Formula	Symmetry	Functional	Remark	Result
calcium titanate	#194	DFT (r2SCAN)	-	unit cell volume 354.9 Å³; number of atoms in the cell 30
Y₄SnTe₄ (yttrium tin telluride)	#12	PET-MAD-S 1.6 (machine-learned potential)	-	volume of the unit cell 595.9 Å³; number of atoms in the cell 18
BaHgSb₂ (barium mercury antimonide)	#129	MACE-MPA-0 (machine-learned potential)	doubtful: it relaxed to a cell whose proportions differ from the given one's by over 8%	volume of the conventional unit cell 261.3 Å³; number of formula units Z 2; volume per atom 32.66 Å³
MnScAsO₆	#149	r2SCAN+U	-	unit-cell volume 92.16 Å³; number of formula units Z 1; volume per atom 10.24 Å³
SnPbGe2	Pmc21	DFT-PBEsol	-	unit-cell volume 239.8 Å³; number of atoms in the cell 8; volume per atom 29.98 Å³
intermetallic CoNiCu₂	#119	DFT-PBEsol	-	unit cell volume 86.77 Å³; number of formula units Z 2
intermetallic Fe₂Co₃Al	#10	MACE-MPA-0 (machine-learned potential)	-	volume of the conventional unit cell (Z = 1) 70.05 Å³
C₁₂H₇BrCl₂O₃S	#2	r2SCAN+rVV10	-	cell volume (Z = 2) 644.3 Å³
intermetallic Pd₃Pb	#221	DFT (LDA)	-	conventional cell volume (4 atoms) 63.96 Å³; volume per atom 15.99 Å³
nevskite (bismuth monoselenide)	#164	r2SCAN+D4	-	cell volume V (12 atoms) 364.3 Å³
AuInMn₃O₈ (gold indium manganese oxide)	#8	SevenNet-0 (machine-learned potential)	-	cell volume 307.3 Å³; number of atoms in the cell 26
TlYbS2	R-3m	DFT (r2SCAN)	-	unit cell volume (hexagonal axes, Z = 3) 303.6 Å³
LuScHfC₂ (lutetium scandium hafnium carbide)	#44	r2SCAN+SOC	-	cell volume 160.1 Å³; number of formula units Z 2
Ba2CuAl2	R-3m	r2SCAN+SOC	-	volume of the conventional unit cell (hexagonal axes, Z = 3) 493.5 Å³; volume per atom 32.90 Å³
NbRhP (niobium rhodium phosphide)	#62	DFT (r2SCAN)	-	unit cell volume 170.2 Å³; number of formula units Z 4
antimony oxybromide	#129	PET-OMat-S+D3(BJ) (machine-learned potential)	-	unit-cell volume 118.6 Å³; number of atoms in the cell 6
Mg3CdO4	Pm-3m	DFT-PBE	-	volume of the unit cell (8 atoms) 87.21 Å³; volume per atom 10.90 Å³
intermetallic CoNi₁₂Au₃	#123	DFT (r2SCAN)	-	cell volume (16 atoms) 189.9 Å³
zinc metavanadate	#38	r2SCAN+D3(BJ)-ATM	-	unit cell volume (18 atoms) 264.5 Å³
intermetallic TaAu	#123	DFT-PBEsol	-	cell volume (Z = 1) 33.97 Å³
Pb₂Lu₂O₅ (lead lutetium oxide)	#123	DFT-PBEsol	-	cell volume V 144.0 Å³; number of formula units Z 1; volume per atom 16.00 Å³
SrOs₂Al₂B (strontium osmium aluminum boride)	#123	DFT (r2SCAN)	-	unit cell volume (6 atoms) 102.5 Å³
MnGe₂Se₄	#166	DFT (r2SCAN)	-	unit-cell volume (hexagonal axes, 21 atoms) 472.3 Å³
ordered In₀.₅Ga₀.₅As	#25	DFT-PBEsol	-	unit cell volume (4 atoms) 82.28 Å³; volume per atom 20.57 Å³